Simulation summary

At the SevenNet-l3i5 (machine-learned potential) level, HfY3O (Pm-3m) shows a unit cell volume (5 atoms) of 109.6 Å³ and a volume per atom of 21.92 Å³.

According to r2SCAN, CuLa2KSe6 (C2/c) has a unit-cell volume of 1130 Å³ and a number of formula units Z of 4.

At the PBEsol level, RbBrF2 (P63/mmc) shows a unit cell volume (Z = 2) of 215.8 Å³.

At the PBE level, Au3La2BaGe3 (P-6m2) shows a cell volume V of 231.5 Å³ and a number of formula units Z of 1.

According to r2SCAN, Cd2NiBa6 (I4/m) has a volume of the unit cell (36 atoms) of 1612 Å³ and a volume per atom of 44.77 Å³.

According to PET-MAD-S 1.6 (machine-learned potential), BAlAsSb (P3m1) has a unit-cell volume (Z = 1) of 83.15 Å³.

According to r2SCAN+D3(BJ), CdZnSSe (R3m) has a volume of the unit cell (hexagonal axes, 12 atoms) of 282.8 Å³.

At the r2SCAN level, tristrontium dibismuthide (Sr3Bi2) (R-3) shows a volume of the unit cell (hexagonal axes) of 1821 Å³, a number of atoms in the cell of 45 and a volume per atom of 40.46 Å³.

According to PET-OMAD-S (machine-learned potential), AgSn2 (I4/mcm) has a volume of the conventional unit cell of 273.7 Å³ and a number of formula units Z of 4.

At the WC level, Sn2LiLu (P4/nmm) shows a cell volume V (8 atoms) of 179.1 Å³.

At the r2SCAN+SOC level, Cu2Zr3Hf (P4mm) shows a conventional cell volume of 114.6 Å³ and a number of formula units Z of 1.

At the rVV10 level, GeSc2SeTe3 (R3m) shows a cell volume V (hexagonal axes, Z = 3) of 613.2 Å³.